Within r2SCAN+U, the nickel–palladium anti-site defect pair in NiPdF₆ [R3̄, #148] (charge: 0) is found to have an energy required to interchange two atoms on nearby lattice sites of 1.82 eV. The (10-11) surface of DyZn5 [P6/mmm] was studied in r2SCAN, where its electron work function equals 4.31 eV. As measured, ZnS (cubic, F-43m) has a thermal conductivity of 27 W/(m K) (single crystal, undoped). As measured, ZnS (wurtzite, P63mc) has a thermal conductivity of 27 W/(m K) (in the basal plane). As measured, ZnS (zincblende, F-43m) has a thermal conductivity of 26.4 W/(m K) (273 K, mineral). Within PBEsol, 8H-ZnS [P6₃mc, #186] is found to have a minimum optical phonon frequency ω_min at the Γ point (imaginary modes negative) of 33.23 cm^-1, a lattice thermal conductivity (κ_xx + κ_yy + κ_zz)/3 at 300 K of 29.86 W/(m K), a lattice thermal conductivity κ_⊥ (normal to c) at 300 K of 31.29 W/(m K), a c-axis lattice thermal conductivity at 300 K of 27.01 W/(m K) and a κ_l,avg (300 K, no isotope scattering) of 33.21 W/(m K). Cs2NaAmCl6 [Fm-3m] was studied in r2SCAN+rVV10, where its nearest-neighbour Am–Cl distance equals 2.69 angstrom, its nearest-neighbour Na–Cl distance equals 2.70 angstrom and its nearest-neighbour Cs–Cl distance equals 3.81 angstrom. In the lab, ZrO2 (phase not stated) shows a bulk modulus of 212 GPa. ZrO₂ [C2/c, #15] was studied in r2SCAN, where its bulk modulus equals 109 GPa. Within DD-RSH-CAM, a Sb antisite on the Se site (Sb(Se)) in ScSbSe₃ [R3m, #160] (site 3a: 0 0 0.82) is found to have an ε(0/-) − E_v of 0.01 eV and an E_c − ε(0/-) of 1.25 eV. Within r2SCAN+rVV10, a (211) slab of OsAl [Pm3̄m, #221] is found to have an electron work function of 5.06 eV. HfTi4S10 [C2/m] (-0.8% biaxial strain in the (001) plane) was studied in HSE06, where its calculated electronic band gap equals 0.75 eV.